Calculated properties

Al2ScPd2 [C2/m] (on the lattice of Mg2ScPd2) was studied in PBEsol+DMFT, where its electronic heat capacity coefficient equals 3.260 mJ/(mol K²).
Bi2ZnF11 [Ibam] was studied in r2SCAN, where its energy above the ground-state hull equals 102 meV/atom, its crystal binding energy relative to isolated atoms equals 3.22 eV atom⁻¹, its electronic density of states at the Fermi level N(EF) equals 0.13 per eV per atom, its γ_band equals 4.3 mJ/(mol K²), its density equals 5.55 g/cc and its E_form (SOC) equals -2.021 eV atom⁻¹.
silver rhenium chloride (Ag2ReCl6) [R-3, No. 148] was studied in r²SCAN+rVV10, where its isochoric molar heat capacity at 50 K equals 89.1 J/(mol K), its isochoric molar heat capacity at 100 K equals 147.6 J/(mol K), its isochoric molar heat capacity at 200 K equals 196.2 J/(mol K), its isochoric molar heat capacity at 298 K equals 210.6 J/(mol K), its isochoric molar heat capacity at 600 K equals 220.5 J/(mol K) and its isochoric molar heat capacity at 1000 K equals 223.2 J/(mol K).
Within PBEsol+DMFT, W2CrSi2C5 [P3m1, No. 156] (in the W2HfSi2C5 lattice) is found to have an electronic heat capacity coefficient of 27.86 mJ/(mol K²).
Within r²SCAN+rVV10, harmonic, AlAsO4 [I-4, No. 82] is found to have a first phonon band gap edge ratio from r2SCAN (upper/lower, 1 when there is no gap) of 1.08, a DFT-r2SCAN zero point energy of 87.2 meV/atom and a S_vib(298 K, r2SCAN) of 105.0 J/(mol K).
Within PBEsol+DMFT, Ca2TaTiO6 [R3] is found to have an electronic heat capacity coefficient of 12.59 mJ/(mol K²).
scandium zirconium titanium nitride (ScZrTi2N4) [P2/m, No. 10] was studied in r2SCAN, where its energy above the ground-state hull equals 42 meV/atom, its crystal binding energy relative to isolated atoms equals 6.76 eV atom⁻¹, its electronic density of states at the Fermi level N(EF) equals 0.37 per eV per atom, its γ_band equals 7.04 mJ/(mol K²) and its density equals 5.66 g/cc.
Within PBEsol+DMFT, Pt3Pd4Cu [I4/mmm] (at 15 GPa) is found to have an electronic heat capacity coefficient of 24.344 mJ/(mol K²).
gallium aluminum nitride (GaAl2N3) [Immm, No. 71] was studied in PBEsol, where its lowest q = 0 optical phonon frequency ν_opt (minus sign if imaginary) equals 192.2 cm⁻¹, its linear CTE α_avg (300 K) equals 8.152 ppm/K, its heat-capacity-weighted average of the mode Grüneisen parameters at room temperature equals 1.845, its heat capacity Cp at room temperature equals 106.74 J/(mol K) and its S(298.15 K) equals 80.76 J/(mol K).
Mn3Pd12Au intermetallic [P4/mmm, No. 123] was studied in r2SCAN, where its energy above the ground-state hull equals 5 meV/atom, its crystal binding energy relative to isolated atoms equals 4.19 eV atom⁻¹, its electronic density of states at the Fermi level N(EF) equals 0.87 per eV per atom, its γ_band equals 32.6 mJ/(mol K²), its density equals 11.31 g/cc and its E_form (SOC) equals -0.292 eV atom⁻¹.
strontium calcium silver arsenide (SrCaAg2As2) [P-3m1, No. 164] was studied in r2SCAN, where its isochoric molar heat capacity at 50 K equals 68.4 J/(mol K), its isochoric molar heat capacity at 100 K equals 115.8 J/(mol K), its isochoric molar heat capacity at 200 K equals 139.2 J/(mol K), its isochoric molar heat capacity at 298 K equals 144.6 J/(mol K), its isochoric molar heat capacity at 600 K equals 148.2 J/(mol K) and its isochoric molar heat capacity at 1000 K equals 149.4 J/(mol K).
Fe(N2H5)2(SO4)2 [P-1, No. 2] was studied in r²SCAN+U+rVV10, where its entropy of lattice vibrations at 50 K equals 22 J/(mol K), its entropy of lattice vibrations at 100 K equals 80 J/(mol K), its entropy of lattice vibrations at 200 K equals 198 J/(mol K), its entropy of lattice vibrations at 298 K equals 298 J/(mol K), its entropy of lattice vibrations at 600 K equals 538 J/(mol K) and its entropy of lattice vibrations at 1000 K equals 770 J/(mol K).
Within r2SCAN, MoSi2 [Pnma] is found to have an energy above the ground-state hull of 8 meV/atom, a crystal binding energy relative to isolated atoms of 5.45 eV atom⁻¹, an electronic density of states at the Fermi level N(EF) of 0.07 per eV per atom, a γ_band of 0.54 mJ/(mol K²) and a density of 5.98 g/cc. In experiments on MoSi2 (I4/mmm), the Sommerfeld coefficient is 0.57 mJ/(mol K²) (low-temperature specific heat). In experiments on MoSi2 (tetragonal MoSi2 type, I4/mmm), the density is 6.28 g/cm³.
SrCuGa3 [I4mm] was studied in r2SCAN, where its energy above the ground-state hull equals 6 meV/atom, its crystal binding energy relative to isolated atoms equals 3.27 eV atom⁻¹, its electronic density of states at the Fermi level N(EF) equals 0.33 per eV per atom, its γ_band equals 3.85 mJ/(mol K²) and its density equals 6.12 g/cc.
Within r2SCAN, PdSn2 alloyed with Sb at 3 of 16 Sn positions is found to have an excess volume relative to the pure elements of -7.21 %, a ΔfH of -0.3716 eV/atom and a ΔE vs. competing phases of 0.0346 eV/atom.
Zr3Ir7Si4 [C2/m] was studied in r2SCAN, where its energy above the ground-state hull equals 0.0 meV/atom, its crystal binding energy relative to isolated atoms equals 7.16 eV atom⁻¹, its electronic density of states at the Fermi level N(EF) equals 0.38 per eV per atom, its γ_band equals 12.5 mJ/(mol K²), its density equals 13.39 g/cc and its E_form (SOC) equals -1.032 eV atom⁻¹.
Ca5Mg2Ga intermetallic [Pbam, No. 55] was studied in r2SCAN, where its energy above the ground-state hull equals 59 meV/atom, its crystal binding energy relative to isolated atoms equals 2.24 eV atom⁻¹, its electronic density of states at the Fermi level N(EF) equals 0.74 per eV per atom, its γ_band equals 14.00 mJ/(mol K²) and its density equals 2.06 g/cc.
Within r2SCAN, Ga5Sn2 [C2/m] is found to have an energy above the ground-state hull of 114 meV/atom, a crystal binding energy relative to isolated atoms of 2.85 eV atom⁻¹, an electronic density of states at the Fermi level N(EF) of 0.37 per eV per atom, a γ_band of 6.09 mJ/(mol K²), a density of 6.39 g/cc and an E_form (SOC) of 0.116 eV atom⁻¹.
Within PBEsol, calcium gallium arsenide (CaGa2As2) [R-3m, No. 166] is found to have a lowest q = 0 optical phonon frequency ν_opt (minus sign if imaginary) of 71.32 cm⁻¹, a linear CTE α_avg (300 K) of 11.17 ppm/K, a linear thermal expansion coefficient perpendicular to the c axis at room temperature of 10.93 ppm/K, a c-axis coefficient of thermal expansion (CTE) at room temperature of 11.65 ppm/K, a heat-capacity-weighted average of the mode Grüneisen parameters at room temperature of 1.153 and a heat capacity Cp at room temperature of 119.50 J/(mol K).
Within r2SCAN, Hf3ZrN4 [P63/mmc] is found to have an energy above the ground-state hull of 30 meV/atom, a crystal binding energy relative to isolated atoms of 7.41 eV atom⁻¹, an electronic density of states at the Fermi level N(EF) of 0.21 per eV per atom, a γ_band of 3.92 mJ/(mol K²), a density of 12.08 g/cc and an E_form (SOC) of -1.910 eV atom⁻¹.
Within PBEsol+DMFT, vanadium tin platinum sulfide (V2SnPt2S10) [Cm, No. 8] (in the V2SnPt2Se10 lattice) is found to have an electronic heat capacity coefficient of 125.33 mJ/(mol K²).
Within r²SCAN+rVV10, amorphous Ge23Sb23Te54 (remark: a learned potential made the glass) is found to have a vibrational entropy at 300 K of 5.82 k_B per atom and a phonon zero-point energy of 18.6 meV/atom.
thallium palladium selenide (TlPd2Se3) [P-3m1, No. 164] (element: Tl) was studied in r²SCAN+rVV10, harmonic, at constant volume, where its harmonic heat capacity CV at 298 K (r2SCAN) equals 142.8 J/(mol K).
Within r2SCAN, Pd5Pt4Ga4 intermetallic [I4/m, No. 87] is found to have an energy above the ground-state hull of 33 meV/atom, a crystal binding energy relative to isolated atoms of 4.76 eV atom⁻¹, an electronic density of states at the Fermi level N(EF) of 0.36 per eV per atom, a γ_band of 11.2 mJ/(mol K²), a density of 13.73 g/cc and an E_form (SOC) of -0.544 eV atom⁻¹.
XeF4 [P2_1/c, No. 14] was studied in r²SCAN+rVV10, where its isochoric molar heat capacity at 50 K equals 37.5 J/(mol K), its isochoric molar heat capacity at 100 K equals 66.5 J/(mol K), its isochoric molar heat capacity at 200 K equals 94.0 J/(mol K), its isochoric molar heat capacity at 298 K equals 107.0 J/(mol K), its isochoric molar heat capacity at 600 K equals 119.5 J/(mol K) and its isochoric molar heat capacity at 1000 K equals 123.0 J/(mol K). When XeF4 (P21/c) is measured, the heat capacity is 28.334 cal/(mol K) (solid, 298.16 K).
ruthenium vanadium oxide (RuVO3) [R-3, No. 148] was studied in PBEsol+DMFT, where its electronic heat capacity coefficient equals 21.005 mJ/(mol K²).
Within r2SCAN, lead osmium oxide (PbOsO4) [Cmcm, No. 63] is found to have an energy above the ground-state hull of 0.0 meV/atom, a crystal binding energy relative to isolated atoms of 4.91 eV atom⁻¹, an electronic density of states at the Fermi level N(EF) of 0.42 per eV per atom, a γ_band of 6.00 mJ/(mol K²), a density of 9.47 g/cc and an E_form (SOC) of -1.154 eV atom⁻¹.
Within r²SCAN+rVV10, barium calcium gallium arsenide (Ba2CaGa2As4) [C2/m, No. 12] is found to have an isochoric molar heat capacity at 50 K of 90.0 J/(mol K), an isochoric molar heat capacity at 100 K of 163.8 J/(mol K), an isochoric molar heat capacity at 200 K of 205.2 J/(mol K), an isochoric molar heat capacity at 298 K of 216.0 J/(mol K), an isochoric molar heat capacity at 600 K of 222.3 J/(mol K) and an isochoric molar heat capacity at 1000 K of 224.1 J/(mol K).
Within r²SCAN, harmonic, at constant volume, lithium hafnium hydride (LiHf3H8) [Pm-3m, No. 221] (element: H) is found to have a harmonic heat capacity CV at 298 K (r2SCAN) of 118 J/(mol K).
silver gallium tin selenide (AgGaSnSe4) [I-4, No. 82] was studied in r²SCAN+rVV10, where its entropy of lattice vibrations at 50 K equals 51.1 J/(mol K), its entropy of lattice vibrations at 100 K equals 118.3 J/(mol K), its entropy of lattice vibrations at 200 K equals 217.7 J/(mol K), its entropy of lattice vibrations at 298 K equals 282.1 J/(mol K), its entropy of lattice vibrations at 600 K equals 401.1 J/(mol K) and its entropy of lattice vibrations at 1000 K equals 490.0 J/(mol K).
Within r2SCAN, D019 Co3Pt [P63/mmc] is found to have an isochoric molar heat capacity at 50 K of 20.0 J/(mol K), an isochoric molar heat capacity at 100 K of 56.0 J/(mol K), an isochoric molar heat capacity at 200 K of 84.8 J/(mol K), an isochoric molar heat capacity at 298 K of 92.4 J/(mol K), an isochoric molar heat capacity at 600 K of 98.0 J/(mol K) and an isochoric molar heat capacity at 1000 K of 99.2 J/(mol K).
LaMg2Rh2 intermetallic [P4/mbm, No. 127] was studied in r2SCAN, where its energy above the ground-state hull equals 46 meV/atom, its crystal binding energy relative to isolated atoms equals 4.18 eV atom⁻¹, its electronic density of states at the Fermi level N(EF) equals 0.30 per eV per atom, its γ_band equals 3.50 mJ/(mol K²) and its density equals 6.98 g/cc.